Calculated properties

crystal & symmetry & case & functional & result \\
\hline
Na₂Cu₂PuS₄ & #12 & - & r²SCAN & net magnetic moment 0.00 μB per atom \\
LaPdBi & #216 & palladium vacancy, under the most favorable growth conditions for the defect & r2SCAN+rVV10 with HSE06 band edges & formation energy with Fermi level at valence band top (charge 0) 0.23 eV \\